| crystal | space group | theory | result | experimental value |
|---|---|---|---|---|
| Sr2ZnTe2F2 | P-4m2 | r²SCAN | E_above_hull 26 meV atom⁻¹; atomization energy per atom 4.16 eV/atom; density 5.27 g/cc; formation energy E_f calculated with spin–orbit coupling (SOC) -2.532 eV/atom | - |
| C16H34N6O4S2 | P-1, triclinic | r2SCAN+rVV10 | E_above_hull 197 meV atom⁻¹; atomization energy per atom 4.23 eV/atom; density 1.39 g/cc | - |
| Ag2ClF2 | Fddd, orthorhombic | r²SCAN | E_above_hull 10 meV atom⁻¹; atomization energy per atom 2.80 eV/atom; density 5.70 g/cc | - |
| RbBiMgSe3 | P21/m | r2SCAN+rVV10 | E_above_hull 34 meV atom⁻¹; atomization energy per atom 3.28 eV/atom; density 4.81 g/cc; formation energy E_f calculated with spin–orbit coupling (SOC) -1.019 eV/atom | - |
| SrYAuTeSe2 | Cmcm, orthorhombic | r2SCAN+rVV10 | E_above_hull 110 meV atom⁻¹; atomization energy per atom 4.58 eV/atom; density 6.66 g/cc; formation energy E_f calculated with spin–orbit coupling (SOC) -1.570 eV/atom | - |
| ZnMnSnO4 | Imma | r2SCAN+U | E_above_hull 26 meV atom⁻¹; density 5.96 g/cc; formation energy E_f calculated with spin–orbit coupling (SOC) -1.877 eV/atom | - |
| RbAgThS3 | Cmcm, orthorhombic | r2SCAN+rVV10 | E_above_hull 0.0 meV atom⁻¹; atomization energy per atom 4.90 eV/atom; density 5.39 g/cc; formation energy E_f calculated with spin–orbit coupling (SOC) -1.634 eV/atom | - |
| Sr5Bi3Br | P6_3/mcm, hexagonal | r2SCAN+rVV10 | E_above_hull 0.0 meV atom⁻¹; atomization energy per atom 3.50 eV/atom; density 6.09 g/cc; formation energy E_f calculated with spin–orbit coupling (SOC) -1.387 eV/atom | - |
| Li2ZnFe(PO4)2 | P2_1/m, monoclinic | r2SCAN+U | E_above_hull 13 meV atom⁻¹; density 3.77 g/cc | - |
| Cs4CrCl6 | P4/mnc, tetragonal | r2SCAN+U+rVV10 | E_above_hull 61 meV atom⁻¹; density 3.43 g/cc | - |
| C2H12F6N2Si | Pnnm | r2SCAN+rVV10 | E_above_hull 49 meV atom⁻¹; atomization energy per atom 4.06 eV/atom; density 1.73 g/cc | - |
| NaBC4N4 (sodium tetracyanidoborate) | Fd-3m, cubic | r²SCAN | E_above_hull 437 meV atom⁻¹; atomization energy per atom 5.68 eV/atom; density 1.12 g/cc | density = 1.15 g/cm³ (cubic, single crystal, calculated from X-ray cell) |
| Ba3ThSe7 | Imm2, orthorhombic | r2SCAN+rVV10 | E_above_hull 0.0 meV atom⁻¹; atomization energy per atom 4.82 eV/atom; density 5.73 g/cc; formation energy E_f calculated with spin–orbit coupling (SOC) -1.919 eV/atom | - |
| Au(NO2)(NO3)4 | P21/c | r2SCAN+rVV10 | E_above_hull 0.0 meV atom⁻¹; atomization energy per atom 3.62 eV/atom; density 3.35 g/cc; formation energy E_f calculated with spin–orbit coupling (SOC) -0.244 eV/atom | - |
| Pb2Hf3S8 | C2/m, monoclinic | r2SCAN+rVV10 | E_above_hull 39 meV atom⁻¹; atomization energy per atom 5.34 eV/atom; density 6.21 g/cc; formation energy E_f calculated with spin–orbit coupling (SOC) -1.389 eV/atom | - |
| wurtzite cadmium monoxide | - | r²SCAN | E_above_hull 78 meV atom⁻¹; atomization energy per atom 3.13 eV/atom; density 6.56 g/cc | CdO (Fm-3m): density = 8.11 g/cm³ (crystalline); CdO (rocksalt, Fm-3m): cohesive energy = 3.2 eV per atom |
| HfZrO4 (hafnium zirconate) | P4/nbm, tetragonal | r²SCAN | E_above_hull 49 meV atom⁻¹; atomization energy per atom 7.63 eV/atom; density 8.35 g/cc; formation energy E_f calculated with spin–orbit coupling (SOC) -3.720 eV/atom | - |
| CsKHgO2 | I4mm, tetragonal | r²SCAN | E_above_hull 41 meV atom⁻¹; atomization energy per atom 2.67 eV/atom; density 5.30 g/cc; formation energy E_f calculated with spin–orbit coupling (SOC) -1.150 eV/atom | - |
| LaThN2I | P21/m | r2SCAN+rVV10 | E_above_hull 10 meV atom⁻¹; atomization energy per atom 6.24 eV/atom; density 6.83 g/cc; formation energy E_f calculated with spin–orbit coupling (SOC) -1.908 eV/atom | - |
| Ba3YInS6 | R-3c | r2SCAN+rVV10 | E_above_hull 0.0 meV atom⁻¹; atomization energy per atom 5.06 eV/atom; density 4.61 g/cc | - |
| C7H7NS4W | P-1 | r2SCAN+rVV10 | E_above_hull 172 meV atom⁻¹; atomization energy per atom 4.92 eV/atom; density 2.71 g/cc; formation energy E_f calculated with spin–orbit coupling (SOC) -0.121 eV/atom | - |
| Ag3BiSe3 | R3c, rhombohedral | r2SCAN+rVV10 | E_above_hull 46 meV atom⁻¹; atomization energy per atom 3.08 eV/atom; density 7.61 g/cc; formation energy E_f calculated with spin–orbit coupling (SOC) -0.167 eV/atom | - |
| La4CoO8 | Cmmm, orthorhombic | r2SCAN+U | E_above_hull 66 meV atom⁻¹; density 6.88 g/cc | - |
| CoInZrSe3 | Cmcm, orthorhombic | r²SCAN | E_above_hull 105 meV atom⁻¹; atomization energy per atom 4.31 eV/atom; density 5.95 g/cc | - |